r2SCAN+rVV10 gives BaLa<sub>3</sub>Se<sub>4</sub> in P6<sub>3</sub>/mmc, hexagonal a real part ε<sub>1</sub> of the complex permittivity for 633 nm light of 0.70 and an imaginary part of the dielectric function at 633 nm of 2.2.
optB86b-vdW gives CdNbPt<sub>2</sub> in P4/mmm, tetragonal a lowest zone-center optical phonon frequency (negative if imaginary) of 85.04 cm⁻¹.
r2SCAN + spin-orbit coupling predicts that Hf<sub>2</sub>Mn in C2/m, monoclinic has a magnetic anisotropy energy density of 2.53 MJ/m³ and a magnetocrystalline energy of 0.94 meV per magnetic atom.
r2SCAN+U+rVV10 shifted to the HSE06 gap predicts that Br6 Cs2 Fe1 Hg1 in I4/mmm, tetragonal has a computed offset of the absorption onset above the band gap of 0.46 eV, a photon energy at which the direct absorption coefficient reaches 10 μm⁻¹ of 2.54 eV, an α<sub>direct</sub> at λ = 589 nm of 0.00 per μm and a limiting efficiency of a 0.5-micrometre-thick solar cell based on the direct absorption spectrum of 12.3 %.
r²SCAN gives Zr<sub>3</sub>Ti in P6<sub>3</sub>/mmc, hexagonal an average Bader volume of Zr of 23.1 Å^3 and an average Bader volume of Ti of 18.4 Å^3.
r²SCAN gives U<sub>3</sub>Ir<sub>3</sub>Sb<sub>4</sub> in I-43d, cubic a U 6d PDOS at E<sub>F</sub> (states/eV/U atom) of 0.41, a U 5f PDOS at E<sub>F</sub> (states/eV/U atom) of 1.49, an Ir 5d PDOS at E<sub>F</sub> (states/eV/Ir atom) of 0.40, a Sb 5s PDOS at E<sub>F</sub> (states/eV/Sb atom) of 0.020 and a Sb 5p PDOS at E<sub>F</sub> (states/eV/Sb atom) of 0.30.
r²SCAN predicts that W replacing In next to Ga replacing In (WIn–GaIn) in cubic In<sub>2</sub>O<sub>3</sub> has a complex binding energy for Ga<sub>In</sub><sup>0</sup> + W<sub>In</sub><sup>3+</sup> ⇌ (Ga<sub>In</sub>-W<sub>In</sub>)<sup>3+</sup> (positive = bound) of 0.20 eV.
r²SCAN gives Ac1 O2 Se1 Y1 in P4mm, tetragonal (remark: without LO-TO splitting) a highest optical phonon frequency at Γ of 454 cm⁻¹.